Calculated properties

AlCo2La2C in Immm by r²SCAN → E_hull 0.0 meV per atom, atomization energy per atom 5.06 eV atom⁻¹, total DOS at the Fermi energy 0.56 per eV per atom, unrenormalised electronic heat capacity coefficient 7.92 mJ/(mol K²), D_calc 6.27 g/cm3
BiCoAs in P21/c by r²SCAN → E_hull 84 meV per atom, atomization energy per atom 3.35 eV atom⁻¹, total DOS at the Fermi energy 0.10 per eV per atom, unrenormalised electronic heat capacity coefficient 0.72 mJ/(mol K²), D_calc 10.06 g/cm3, formation energy per atom including spin-orbit coupling -0.023 eV atom⁻¹
Co5MnMg2B2 in Pbam by r²SCAN → E_hull 83 meV per atom, atomization energy per atom 4.36 eV atom⁻¹, total DOS at the Fermi energy 0.59 per eV per atom, unrenormalised electronic heat capacity coefficient 14.0 mJ/(mol K²), D_calc 6.45 g/cm3
Au5AgSi in P4/mmm by r²SCAN → E_hull 25 meV per atom, atomization energy per atom 3.54 eV atom⁻¹, total DOS at the Fermi energy 0.31 per eV per atom, unrenormalised electronic heat capacity coefficient 5.04 mJ/(mol K²), D_calc 15.1 g/cm3, formation energy per atom including spin-orbit coupling -0.021 eV atom⁻¹
GaMnSc2C in P4/mmm by r²SCAN → E_hull 0.0 meV per atom, atomization energy per atom 4.97 eV atom⁻¹, total DOS at the Fermi energy 0.29 per eV per atom, unrenormalised electronic heat capacity coefficient 3.45 mJ/(mol K²), D_calc 4.74 g/cm3
GaZnAu6 in P-1 by r²SCAN → E_hull 72 meV per atom, atomization energy per atom 3.17 eV atom⁻¹, total DOS at the Fermi energy 0.27 per eV per atom, unrenormalised electronic heat capacity coefficient 5.04 mJ/(mol K²), D_calc 15.32 g/cm3, formation energy per atom including spin-orbit coupling -0.064 eV atom⁻¹
Ca5LaPd6 in Cmmm by r²SCAN → E_hull 12 meV per atom, atomization energy per atom 3.94 eV atom⁻¹, total DOS at the Fermi energy 0.27 per eV per atom, unrenormalised electronic heat capacity coefficient 7.6 mJ/(mol K²), D_calc 6.11 g/cm3
Pt2NiFe in I4/mmm by r²SCAN → E_hull 17 meV per atom, atomization energy per atom 5.46 eV atom⁻¹, total DOS at the Fermi energy 0.85 per eV per atom, unrenormalised electronic heat capacity coefficient 8.04 mJ/(mol K²), D_calc 15.5 g/cm3, formation energy per atom including spin-orbit coupling -0.275 eV atom⁻¹; vs measured: Pt2NiFe (ferronickelplatinum, P4/mmm): density = 15.39 g/cm³
Pt2Ag3Au4 in C2/m by r²SCAN → E_hull 30 meV per atom, atomization energy per atom 3.78 eV atom⁻¹, total DOS at the Fermi energy 0.27 per eV per atom, unrenormalised electronic heat capacity coefficient 5.76 mJ/(mol K²), D_calc 16.45 g/cm3, formation energy per atom including spin-orbit coupling -0.030 eV atom⁻¹
Ga9Pd3Mg2 in C2/c by r²SCAN → E_hull 46 meV per atom, atomization energy per atom 3.27 eV atom⁻¹, total DOS at the Fermi energy 0.29 per eV per atom, unrenormalised electronic heat capacity coefficient 9.5 mJ/(mol K²), D_calc 6.97 g/cm3
Al3Rh4Cr in Pmmm by r²SCAN → E_hull 4 meV per atom, atomization energy per atom 5.42 eV atom⁻¹, total DOS at the Fermi energy 0.49 per eV per atom, unrenormalised electronic heat capacity coefficient 9.20 mJ/(mol K²), D_calc 8.44 g/cm3
SnNi2P in Pnma by r²SCAN → E_hull 0.0 meV per atom, atomization energy per atom 4.38 eV atom⁻¹, total DOS at the Fermi energy 0.30 per eV per atom, unrenormalised electronic heat capacity coefficient 2.84 mJ/(mol K²), D_calc 7.65 g/cm3, formation energy per atom including spin-orbit coupling -0.393 eV atom⁻¹